According to PET-OMat-S (machine-learned potential), hexagonal ZnNb2B6 (P6/mmm) has a volume of the conventional unit cell (Z = 1) of 83.57 Å³.

At the PBEsol+D3 level, tetragonal Mg4SSeTe2 (P-42m) shows a volume of the conventional unit cell of 221.6 Å³ and a number of formula units Z of 1.

At the r²SCAN+U level, tetragonal MnPaGe2O8 (I-4m2) shows a volume of the conventional unit cell (24 atoms) of 293.3 Å³ and a volume per atom of 12.22 Å³.

According to r²SCAN+rVV10, rhombohedral silver indium disulfide (R-3m) has a volume of the conventional unit cell (hexagonal axes) of 283.4 Å³ and a number of formula units Z of 3.

At the LDA level, trigonal InAl2AsSb2 (P3m1) shows a volume of the conventional unit cell (Z = 1) of 170.2 Å³.

According to PET-OMAD-S (machine-learned potential), AlS (I4/mmm) has a volume of the conventional unit cell of 136.3 Å³ and a number of atoms in the cell of 8.

According to vdW-DF3-opt1, tetragonal HfRhPtMg (I-4m2) has a volume of the conventional unit cell (Z = 2) of 129.0 Å³.

At the BLYP level, MgPd5Sn (P4/mmm) shows a volume of the conventional unit cell (Z = 1) of 128.9 Å³.

According to r2SCAN, Bi3Nb12VO36 (P1) has a volume of the conventional unit cell (Z = 1) of 668.7 Å³.

At the GFN1-xTB (tight binding) level, orthorhombic ordered Si0.5Sn0.5 (Fmmm) (remark: doubtful: it relaxed to a cell whose proportions differ from the given one's by over 8%) shows a volume of the conventional unit cell of 445.0 Å³, a number of atoms in the cell of 16 and a volume per atom of 27.81 Å³.

According to SevenNet-0 (machine-learned potential), Ir6PbGe5 (R32) has a volume of the conventional unit cell (hexagonal axes) of 602.5 Å³ and a number of formula units Z of 3.

At the r2SCAN level, tetragonal BaRh2B2 (I4/mmm) shows a volume of the conventional unit cell (Z = 2) of 175.0 Å³.

According to LDA, rhombohedral BiSbSe3 (R3m) has a volume of the conventional unit cell (hexagonal axes) of 396.1 Å³, a number of formula units Z of 3 and a volume per atom of 26.41 Å³.

At the LDA level, rhombohedral MgAl2NbO6 (R32) shows a volume of the conventional unit cell (hexagonal axes) of 272.7 Å³ and a number of formula units Z of 3.

According to r²SCAN+rVV10, monoclinic MnVSe3F (C2/m) has a volume of the conventional unit cell (144 atoms) of 2733 Å³.

According to PBEsol, L12 ScGa3 (Pm-3m) has a volume of the conventional unit cell of 66.36 Å³ and a number of formula units Z of 1.